Simulation summary

trigonal TiZnN₂ (P3m1, trigonal) by r²SCAN -> mean Bader basin volume (Zn) 10.2 Å³, mean Bader basin volume (Ti) 7.3 Å³, mean Bader basin volume (N) 12.4 Å³
rhombohedral NiCo₂V (R-3m, rhombohedral) by r²SCAN -> density 8.69 g/cm³